compound  symmetry  system  method  surface energy of the most stable (100) termination [J/m2]  WF of the (100) termination with the lowest surface energy [eV]
Ba$_{2}$RhPd  P$\bar{3}$m1, trigonal  face: (1 0 0)  DFT-r2SCAN  0.34  2.55